Computed values

## MnVSbO6 (Pbcn)
HSE results
optical dielectric constant: 4.99
optical index n: 2.23
refractive index anisotropy (Δn): 0.166
optical reflectivity at photon energies below E_g: 0.146
electronic polarizability α_e: 13.5 Å³ per formula unit

## Mn13Tb10C18 (I-43m)
r²SCAN results
Tb 5d PDOS per atom integrated over occupied states: 2.1
Mn 3d PDOS per atom integrated over occupied states: 5.7
manganese 3d band centre (filled states only, Fermi level at zero): -2.86 eV
C 2p PDOS per atom integrated over occupied states: 3.3
carbon 2p band centre (filled states only, Fermi level at zero): -3.84 eV

## InAuNd (P-62m)
r²SCAN results
real permittivity ε′ at 633 nm: 2.3
Im(ε) at 633 nm: 24

## PdBaSiGe2 (I4mm)
r²SCAN results
a: 4.547 angstrom
lattice parameter c: 10.20 angstrom
D_calc: 6.570 g/cm3
avg. NN distance r_NN: 2.708 angstrom

## Pt4Ho3 (R-3)
r²SCAN results
ε_2^inter(3 eV): 13
ε_2^inter(5 eV): 7.4

## Pd12La (I4/mmm)
r²SCAN results
plasma energy: 3.19 eV
v_F,rms: 2.18 ×10⁵ m/s
ρλ: 12.6 ×10⁻¹⁶ Ω m²
minimum plasma frequency: 2.86 eV
largest principal plasma frequency: 3.76 eV
ρ × λ (best axis): 9.44 ×10⁻¹⁶ Ω m²

## C12H14Cl4N2O2U (P-1)
HSE results
calculated minimum direct energy gap: 4.28 eV
calculated band gap including spin-orbit coupling: 3.94 eV
calculated smallest direct gap including spin–orbit coupling (SOC): 3.95 eV

## RuPtO4 (Cmmm), -2.4% biaxial strain in the (001) plane
HSE results
remark: doubtful: the run may have ended in a false, metastable or unconverged electronic or spin state
calculated energy gap: 0.00 eV

## IrGaS (Pmn21)
r²SCAN results
wavenumber of the lowest-lying optical phonon at the Brillouin zone centre (negative if imaginary): 96.59 cm^-1

## elpasolite YNaK2F6
r2SCAN shifted to the HSE06 gap results
long-wavelength limit of the optical refractive index n_∞: 1.40
optical dielectric constant: 1.97
index of refraction at 589 nm: 1.41
reciprocal dispersive power: 96
direct-transition absorption onset at α = 1 × 10⁴ cm⁻¹: 8.75 eV
calculated energy difference ΔE (absorption onset minus band gap): 0.17 eV

## PtMnF6 (R-3), at a temperature of 300 K
r2SCAN+U results
κ_L,a: 5.5 W/mK
lattice contribution to the b-axis thermal conductivity: 5.5 W/mK
κ_L along c: 8.2 W/mK

## In3Al2N5 (R-3m), neutral In vacancy (site 1 of 2), 40-atom cell
HSE results
calculated maximum bandgap in the neighbourhood of the Fermi energy: 1.216 eV
calculated gap between the highest occupied and lowest unoccupied levels: 0.000 eV
measured: Al0.40In0.60N (alloy, P63mc): optical gap 2.3 eV (film, 298 K, apparent gap, high residual carrier concentration, optical transmittance)

## Mg2PN3 (Cmc21)
r²SCAN results
mass-specific heat capacity at 300 K: 0.786 J/(g K)

## InY2LaN (P4/mmm)
r²SCAN results
real permittivity ε′ at 633 nm: 0.16
Im(ε) at 633 nm: 17

## γ′-Cu3Al (100)/hexagonal beryllium oxide (10-10) interface
r2SCAN+rVV10 with HSE06 band edges results
remark: this method failed a lab check: a barrier's change between two metals on one substrate
n-SBH: 4.93 eV
p-SBH: 4.66 eV

## ZnAgPS4 (Pna2_1), point defect Va_S, Wyck. 4a, frac. coords. 0.17 0.95 0.85, most defect-favoring growth limit
r2SCAN with HSE06 band edges results
remark: further charges may be stable
E_form (E_F at midgap): 1.55 eV

## C20H12N4S4 (P-1)
r2SCAN+rVV10 results
C 2p PDOS per atom integrated over occupied states: 2.7
band center ε_2p − E_VBM of occupied C states: -5.42 eV
H 1s PDOS per atom integrated over occupied states: 0.7
band center ε_1s − E_VBM of occupied H states: -6.41 eV
N 2p PDOS per atom integrated over occupied states: 3.6
band center ε_2p − E_VBM of occupied N states: -4.15 eV

## TaCrMnGa (F-43m)
r²SCAN results
first-neighbor distance r(Cr–Ga): 2.61 angstrom
first-neighbor distance r(Ta–Mn): 2.61 angstrom

## In3Tl2RbF12 (R-3m)
HSE results
calculated energy gap: 5.19 eV

## YbNi (Pnma), (210) surface, ending in Ni over Yb
r²SCAN results
isotropic surface stress f (tensile positive): 0.9 N/m

## C10H12O3 (P-1)
r2SCAN+rVV10 shifted to the HSE06 gap results
refractive index n for 589 nm light polarised at 25° to the c axis: 1.53
n(589 nm) at 36° from the a axis: 1.85
index of refraction at 34° to the b-axis for a wavelength of 589 nm: 1.87

## Mo0.75W0.25Te2 on PtTeS
r2SCAN+rVV10 results
remark: unreliable, as it has next to no gap
interface binding energy: 18.03 meV Å⁻²
interfacial distance: 3.444 angstrom
interface dipole barrier: -0.607 eV

## A15 SnMo3, (211) facet
r²SCAN results
surface energy γ: 2.32 J/m²

## zinc-blende GaAs (F-43m), As_Ga–S_As center
HSE results
binding energy E_b (E_F at the VBM, positive means attraction): -0.42 eV
binding energy E_b (E_F at midgap, positive means attraction): 0.75 eV
binding energy E_b (E_F at the CBM, positive means attraction): 0.93 eV
binding energy E_b (neutral pair from neutral constituents, positive means attraction): 0.93 eV

## simple cubic Bi
r2SCAN+rVV10 results
unscreened intraband plasma energy: 11.55 eV
lowest plasmon frequency: 5.26 eV
plasmonic FOM (−Re ε/Im ε) at 633 nm: 17
solar absorptance at zero transmittance: 2 %
luminous transmittance of a 10 nm thick film: 28 %
average imaginary part of the interband relative permittivity (800–2500 nm): 2.8

## Al5As3Sb2 (Imm2)
GGA-PBEsol results
wavenumber of the lowest-lying optical phonon at the Brillouin zone centre (negative if imaginary): 55.06 cm^-1

## K2Y2SnS6 (C2/m)
HSE results
calculated energy gap: 2.39 eV

## Cr2BiYO8 (F222)
r2SCAN+U shifted to the HSE06 gap results
calculated energy difference ΔE (absorption onset minus band gap): 0.04 eV
direct-transition absorption onset at α = 10 × 10⁴ cm⁻¹: 1.74 eV
direct absorption coefficient at 589 nm: 22 per μm
ideal solar cell efficiency for a 0.5 μm thick absorber with direct absorption only: 27.7 %

## La5PdGa2 (Pbam)
r²SCAN results
principal component of the electric field gradient at the palladium site: 9.22 ×10²¹ V/m²
Pd quadrupolar asymmetry parameter η_Q: 0.81
modulus of the palladium nuclear quadrupole coupling e²Qq/h: 147 MHz
highest nuclear quadrupole resonance frequency of palladium: 40.2 MHz
principal component of the electric field gradient at the gallium site: 2.87 ×10²¹ V/m²
Ga quadrupolar asymmetry parameter η_Q: 0.11

## LaBO3 (R3m)
r²SCAN results
energy spacing of the two uppermost valence bands: 0.70 eV

## InAg6Ca2 (P-3m1)
r²SCAN results
volume-normalised absorption cross-section of a small spherical particle in water over 400–700 nm: 28 μm²/μm³
volume-normalised absorption cross-section of a small spherical particle in water over 700–1350 nm: 3.0 μm²/μm³

## monoclinic ZrO2 (P21/c), Ga on Zr's site next to Ti on Zr's site
r²SCAN results
remark: a level of Ga_Zr–Ti_Zr may be missing
transition level ε(0/−1) measured from the VBM: 0.22 eV
transition level ε(−1/−2) measured from the VBM: 3.57 eV
transition level ε(−2/−3) measured from the VBM: 4.35 eV